Computed values

crystal; space group; case; method; result
tetragonal Re7V; P4/mmm, tetragonal; -; PET-OMat-S (machine-learned potential); lowest optical-branch frequency at the BZ center (negative for an imaginary mode) -91.42 cm^-1
triclinic C16H8BrClF3NO; P-1, triclinic; -; r2SCAN+rVV10; "electron effective mass in a direction tilted 9 degrees from the c axis 6.2 m₀; electron effective mass at 13° from the normal to the ac plane 11 m₀; electron effective mass at 16° from the a axis 43 m₀"
CdHe2HfF6; Fm-3m; -; r2SCAN; "crystal density 4.557 g cm⁻³; avg. NN distance rNN 2.220 angstrom; lattice parameter a 8.443 angstrom; average distance from the Hf site to its 6 nearest neighbors 2.001 angstrom"
orthorhombic TiNi(001) surface; Pnma, orthorhombic; 10.1 Å thick film; HSEsol; WF 3.69 eV
orthorhombic thulium sesquisulfide; Pnma, orthorhombic; -; r2SCAN; "average Bader volume of Tm 14.1 Å^3; average Bader volume of S 24.9 Å^3"
cubic GaCoMo; F-43m, cubic; -; r2SCAN; "energy above the hull (EAH) 86 meV per atom; atomization energy per atom 4.48 eV/atom; crystal density 8.58 g cm⁻³"
orthorhombic Co4TaSc3; Pmmm, orthorhombic; -; r2SCAN; "electron occupation of the 3d subshell per scandium atom 2.0; barycentre of the filled part of the Sc 3d band referenced to the Fermi energy -1.94 eV; electron occupation of the 5d subshell per tantalum atom 4.1; barycentre of the filled part of the Ta 5d band referenced to the Fermi energy -2.76 eV; electron occupation of the 3d subshell per cobalt atom 7.8; barycentre of the filled part of the Co 3d band referenced to the Fermi energy -2.07 eV"
monoclinic Zn3PtSr3; C2/m, monoclinic; -; r2SCAN; ΔEf -0.45 eV/atom
monoclinic Li4Si2S5O; Cm, monoclinic; -; HSE06; ΔEf -1.27 eV/atom
monoclinic SnHf2GeO8; Pm, monoclinic; -; r2SCAN; "lattice parameter a 4.702 angstrom; lattice constant b 3.145 angstrom; c-axis length 9.434 angstrom"
rhombohedral CuTeBiSe; R3m, rhombohedral; -; HSE06; ΔEf -0.15 eV/atom
MnPd14Zn; Amm2; -; r2SCAN; "magnetisation μ0M 0.40 T; electron spin polarisation at εF -64 %"